crystal	space group	functional	result
Na2HgNiF6	P21/c	r2SCAN+U	EFG tensor eigenvalue V$_{zz}$ for Na -0.95 ×10²¹ V/m²; asymmetry parameter η of the Na EFG tensor 0.66; absolute value of the nuclear quadrupole coupling constant of sodium 2.39 MHz; highest zero-field quadrupole resonance frequency of the Na nuclei 1.28 MHz; EFG tensor eigenvalue V$_{zz}$ for Ni 0.59 ×10²¹ V/m²; asymmetry parameter η of the Ni EFG tensor 0.38
monoclinic CsRb$_{3}$Na$_{2}$I$_{6}$	No. 12	r2SCAN+rVV10	EFG tensor eigenvalue V$_{zz}$ for Cs -5.02 ×10²¹ V/m²; asymmetry parameter η of the Cs EFG tensor 0.52; absolute value of the nuclear quadrupole coupling constant of cesium 0.416 MHz; highest zero-field quadrupole resonance frequency of the Cs nuclei 0.087 MHz; EFG tensor eigenvalue V$_{zz}$ for Na -0.20 ×10²¹ V/m²; asymmetry parameter η of the Na EFG tensor 0.77
monoclinic Ba$_{6}$IrS$_{2}$I$_{3}$	No. 12	r2SCAN+rVV10	EFG tensor eigenvalue V$_{zz}$ for S 0.85 ×10²¹ V/m²; asymmetry parameter η of the S EFG tensor 0.42; absolute value of the nuclear quadrupole coupling constant of sulfur 1.43 MHz; highest zero-field quadrupole resonance frequency of the S nuclei 0.735 MHz
monoclinic C$_{10}$H$_{4}$N$_{2}$S$_{4}$	No. 14	r2SCAN+rVV10	EFG tensor eigenvalue V$_{zz}$ for N -7.38 ×10²¹ V/m²; asymmetry parameter η of the N EFG tensor 0.60; absolute value of the nuclear quadrupole coupling constant of nitrogen 3.65 MHz; highest zero-field quadrupole resonance frequency of the N nuclei 3.28 MHz
hexagonal YAu$_{4}$Bi	No. 191	DFT (r2SCAN)	EFG tensor eigenvalue V$_{zz}$ for Bi -77.1 ×10²¹ V/m²; asymmetry parameter η of the Bi EFG tensor 0.00; absolute value of the nuclear quadrupole coupling constant of bismuth 787 MHz; highest zero-field quadrupole resonance frequency of the Bi nuclei 131 MHz
orthorhombic AuScSnS$_{3}$	No. 62	DFT (r2SCAN)	EFG tensor eigenvalue V$_{zz}$ for Sc 1.90 ×10²¹ V/m²; asymmetry parameter η of the Sc EFG tensor 0.08; absolute value of the nuclear quadrupole coupling constant of scandium 10.1 MHz; highest zero-field quadrupole resonance frequency of the Sc nuclei 2.17 MHz; EFG tensor eigenvalue V$_{zz}$ for Sn 13.7 ×10²¹ V/m²; asymmetry parameter η of the Sn EFG tensor 0.79
monoclinic Tl$_{2}$Pb$_{3}$Br$_{8}$	No. 12	r2SCAN+rVV10	EFG tensor eigenvalue V$_{zz}$ for Tl -4.11 ×10²¹ V/m²; asymmetry parameter η of the Tl EFG tensor 0.08
trigonal K$_{3}$AgCu$_{2}$Br$_{8}$	No. 164	r2SCAN+U+rVV10	EFG tensor eigenvalue V$_{zz}$ for Ag -0.37 ×10²¹ V/m²; asymmetry parameter η of the Ag EFG tensor 0.00; EFG tensor eigenvalue V$_{zz}$ for Cu -6.06 ×10²¹ V/m²; asymmetry parameter η of the Cu EFG tensor 0.00; absolute value of the nuclear quadrupole coupling constant of copper 32.2 MHz; highest zero-field quadrupole resonance frequency of the Cu nuclei 16.1 MHz